Calculated properties

MgVO2 (R-3m) by r2SCAN+U → unit cell volume (hexagonal axes, Z = 3) 115.9 Å³
Pb2Ge2Se3Te3 (Cm) by LDA → volume of the conventional unit cell 526.1 Å³, number of formula units Z 2, volume per atom 26.31 Å³
MgMnVO4 (Imma) by r2SCAN+U → unit cell volume (28 atoms) 304.4 Å³
Zr2TiS3H3I3 (Cm) by HSE06+D3(BJ) → unit-cell volume 423.2 Å³, number of atoms in the cell 24
Hf2S (dihafnium sulfide) (P63/mmc) by PET-OMAD-S (machine-learned potential) → cell volume 113.3 Å³, number of formula units Z 2, volume per atom 18.88 Å³
aramayoite (Ag3BiSb2S6) by r2SCAN → cell volume V 559.2 Å³, number of atoms in the cell 24, volume per atom 23.30 Å³
InGeSiAs (Pmn21) by r2SCAN+rVV10 → unit-cell volume 194.4 Å³, number of atoms in the cell 8, volume per atom 24.30 Å³
Al3AsSb2 (P-4m2) by PET-OMAD-S (machine-learned potential) → unit cell volume 323.3 Å³, number of atoms in the cell 12
Sc3Co2Si3 (Cmcm) by PBE → cell volume 500.8 Å³, number of formula units Z 4, volume per atom 15.65 Å³
Ge2Bi2O5 (P-3m1) by LDA → unit cell volume (9 atoms) 131.0 Å³
Pd9Au2Hg2InSb2 (Cmmm) by r2SCAN → unit cell volume (Z = 2) 570.6 Å³, volume per atom 17.83 Å³
CdHgTe2 (P-4m2) by PBEsol → unit cell volume 137.7 Å³, number of formula units Z 1
CsBiMgSe3 (P21/m) by r2SCANh → unit-cell volume (12 atoms) 418.2 Å³
HfTaNb2S8 (C2/m) by r2SCAN+D3(BJ) → unit cell volume 480.1 Å³, number of atoms in the cell 24
Pd4Se3S5 (R3) by r2SCAN → cell volume (hexagonal axes) 664.1 Å³, number of formula units Z 3
Zr2Ru3NiSi3 (Amm2) by PBEsol → conventional cell volume 262.4 Å³, number of formula units Z 2
Ga4AlIn3P8 (Pm) by GFN1-xTB (tight binding) → unit cell volume 375.1 Å³, number of atoms in the cell 16, volume per atom 23.44 Å³
C13H16N4O5 (Cc) by r2SCAN+rVV10 → volume of the unit cell 1275 Å³, number of formula units Z 4, volume per atom 8.390 Å³
Mn3Co3Si2 (R3m) by PET-OMat-S (machine-learned potential) → unit cell volume (hexagonal axes) 266.9 Å³, number of atoms in the cell 24
Ta2Au (Fmmm) by PBEsol → cell volume 206.7 Å³, number of formula units Z 4, volume per atom 17.23 Å³
Cd3Sn2SSe4 (R3m) by PBEsol → unit cell volume (hexagonal axes) 902.1 Å³, number of formula units Z 3, volume per atom 30.07 Å³
AlInGa4Se3S3 (Cm) by PET-OMat-S+D3(BJ) (machine-learned potential) → cell volume V 569.0 Å³, number of formula units Z 2
SrLa4AcGa5HfO18 (P3) by r2SCAN → unit cell volume 366.9 Å³, number of atoms in the cell 30
LiGaO2 (lithium gallate) (I41/amd) by PET-OMat-S (machine-learned potential) → cell volume V (Z = 4) 144.8 Å³
CsHAs2MoO9 (P21/c) by r2SCAN → volume of the conventional unit cell (56 atoms) 924.9 Å³
ScNi4Sb2 (P42/mnm) by PBE → cell volume (14 atoms) 217.4 Å³
Ni3Hf2S2 (R-3m) by PBE → conventional cell volume (hexagonal axes) 310.0 Å³, number of atoms in the cell 21
Ag3ZnAl6 (P-3m1) by PBEsol → conventional cell volume 161.2 Å³, number of formula units Z 1, volume per atom 16.12 Å³
TaNb3Pt (Cm) by PET-OMat-S (machine-learned potential) → unit cell volume 177.0 Å³, number of formula units Z 2
CsGdZnTe3 (P21/m) by PBE+U → conventional cell volume 459.6 Å³, number of atoms in the cell 12
Fe2TiSb (Fm-3m) by r2SCAN → cell volume (16 atoms) 223.0 Å³, volume per atom 13.94 Å³
SnV2S5Te (P3m1) by r2SCAN+D3(BJ) → unit-cell volume 182.7 Å³, number of atoms in the cell 9